[DFT (r2SCAN)] Zr2Pd2In (#136): reflectance (450 nm) = 53 %, reflectance (550 nm) = 56 %, reflectance (633 nm) = 55 %, reflectance (650 nm) = 54 %